First-principles data

With r2SCAN, we obtain for TiNi7 (P-6m2) an optical reflectivity R at 450 nm of 60 %, an optical reflectivity R at 550 nm of 60 %, an optical reflectivity R at 633 nm of 60 % and an optical reflectivity R at 650 nm of 60 %.